Task: estimate the RPBE result for tetragonal Th3Si2 (2 0 1) [P4/mbm].
Answer: DFT (RPBE) adsorption energy for H* -0.76 eV, DFT (RPBE) adsorption energy for Cl* -2.60 eV and DFT-RPBE ΔΔE_ads(H − Cl) 1.84 eV